Neutral Sr_Ca in Sr3Ca2Sb3 in P63/mcm (32 atoms per supercell) was studied in GGA-PBEsol, where its average DOS within approximately ±0.4 eV of the Fermi level equals 0.347 states/eV per atom.